Simulation summary

Crystal  Symmetry  Theory  Nearest-neighbour Cu–Cu distance [Å]  Nearest-neighbour Sc–Cu distance [Å]
ScCu₅  P6/mmm  r2SCAN  2.42  2.80